First-principles data

orthorhombic CsSrMoF₆ (#74) by r2SCAN+U → Curie Weiss temperature 12 K
AgInTe2 (I-42d) by PBE+D3 → lattice constant a 6.470 Å, lattice constant c 12.789 Å [lab value: a = 6.42, c = 12.59 Å (chalcopyrite, 298 K)]